Computed values

We ran r2SCAN+rVV10 on orthorhombic C6H8NNaO5 (space group #46) and found that its spontaneous polarisation is 4.2 μC/cm², its upper bound on the polarization switching barrier is 11.3 meV atom⁻¹, its upper bound to the double-well depth of the polar distortion is 11.3 meV atom⁻¹, its upper limit of the intrinsic coercive field is 66.7 MV/cm and its total-energy difference E(nonpolar reference) − E(polar) is 11.3 meV atom⁻¹. When GaNbO4 (space group C2/m) is calculated with r²SCAN, the spontaneous polarisation is 0.0 μC/cm². Experiment gives La2Ti2O7 (P21) a spontaneous polarisation of 5 μC/cm². We ran r²SCAN on monoclinic La2Ti2O7 (space group #4) and found that its spontaneous polarisation is 28.7 μC/cm², its upper bound on the polarization switching barrier is 8.6 meV atom⁻¹, its upper bound to the double-well depth of the polar distortion is 7.1 meV atom⁻¹, its upper limit of the intrinsic coercive field is 12.2 MV/cm and its total-energy difference E(nonpolar reference) − E(polar) is 7.1 meV atom⁻¹.